1. CuW2O7 in C2/c, no. 15: r²SCAN+rVV10 (remark: the magnetic order is undecided) magnetic moment 0.1 Bohr magnetons per atom
2. Y6Al2N in Fm-3m, no. 225: r²SCAN with the coupling to phonons r2SCAN electronic specific heat coefficient γ, including any spin-orbit correction 31.75 mJ/(mol K²)